We ran DFT-r2SCAN on amorphous Fe80Nb8B12 (at.%) (remark: a learned potential made the glass) and found that its density is 7.60 g/cm³.
When Sc4PdPt2 (I4/mmm, No. 139) is calculated with DFT-r2SCAN, the density is 8.57 g/cm³, the energy above competing phases is 81 meV/atom, the cohesive energy is 5.53 eV/atom and the states at Fermi level is 0.49 per eV per atom.
We ran DFT-r2SCAN on CoBe2 (Fd-3m, No. 227) and found that its density is 5.10 g/cm³, its energy above competing phases is 30 meV/atom, its cohesive energy is 4.30 eV/atom and its states at Fermi level is 0.66 per eV per atom.
We ran DFT-r2SCAN on AlS (P6_3/mmc, No. 194) and found that its density is 2.16 g/cm³, its energy above competing phases is 18 meV/atom and its cohesive energy is 4.29 eV/atom.